MnCo5 (space group P4/mmm), (110) surface, 10.3 Å film
functional: r2SCAN
spin polarisation near the Fermi level: -60.07 %
largest spin moment on one atom: 3.888 μB

VCr2Mn3 (space group P4/mmm), Co substituting for Cr, 1 in 8
functional: r2SCAN
remark: doubtful
spin polarisation near the Fermi level: 39.83 %
net spin moment of the cell: 10.7 μB
largest spin moment on one atom: 3.641 μB